First-principles data

| crystal | space group | functional | result |
|---|---|---|---|
| Zr4P2Se3S | Pm | DFT-LDA | cell volume 206.8 Å³; number of atoms in the cell 10; volume per atom 20.68 Å³ |
| Li2Ba2ZrSe5 | C2/m | PET-OMat-S (machine-learned potential) | cell volume 540.8 Å³; number of atoms in the cell 20 |
| MoAs2 | C2/m | HSE | cell volume (12 atoms) 198.3 Å³; volume per atom 16.52 Å³ |
| C2Te2F6 | P21/c | r2SCAN+rVV10 | cell volume (Z = 4) 718.8 Å³ |